First-principles data

Q: What does PBEsol give for GaSnInTe₃ in No. 42?
A: The unit cell volume (Z = 4) is 682.2 Å³.

Task: estimate the LDA result for MgGeAsP in No. 24.
Answer: unit cell volume 362.8 Å³, number of formula units Z 4 and volume per atom 22.68 Å³